Computed values

Calculations on monoclinic As2Se3 with r2SCAN + SOC yield a σ/τ (undoped, best-conducting axis, 900 K) of 0.0019 ×10¹⁸ per Ω m s, an undoped conductivity-to-relaxation-time ratio in the second most conductive principal direction at 900 K of 0.0013 ×10¹⁸ per Ω m s and a σ/τ (no doping, third principal direction, T = 900 K) of 0.00071 ×10¹⁸ per Ω m s.
Calculations on ordered Mg0.2Cd0.8Te in R3m, rhombohedral with HSE06 + SOC yield an intrinsic σ/τ along the a axis at 900 K of 0.00037 ×10¹⁸ per Ω m s.
Calculations on NbO2 in P21/c with HSE06 + SOC yield a σ/τ (undoped, best-conducting axis, 600 K) of 0.00016 ×10¹⁸ per Ω m s, a σ/τ (undoped, best-conducting axis, 900 K) of 0.014 ×10¹⁸ per Ω m s, an undoped conductivity-to-relaxation-time ratio in the second most conductive principal direction at 600 K of 0.00014 ×10¹⁸ per Ω m s, an undoped conductivity-to-relaxation-time ratio in the second most conductive principal direction at 900 K of 0.012 ×10¹⁸ per Ω m s, a σ/τ (no doping, third principal direction, T = 600 K) of 0.00011 ×10¹⁸ per Ω m s and a σ/τ (no doping, third principal direction, T = 900 K) of 0.0089 ×10¹⁸ per Ω m s.
Calculations on GaInZn3O6 in R3m, rhombohedral with r2SCAN + SOC yield an intrinsic σ/τ along the a axis at 900 K of 0.00058 ×10¹⁸ per Ω m s and a c-axis electrical conductivity per relaxation time σ/τ of the undoped material at 900 K of 0.00053 ×10¹⁸ per Ω m s.